## RbNaFeCl4 (rubidium sodium iron chloride) in P2_1
r2SCAN+U+rVV10 results
electron effective mass: 31.00 m0

## RbKAuSb (rubidium potassium gold antimonide) in Ama2
DFT-r2SCAN results
electron effective mass: 0.42 m0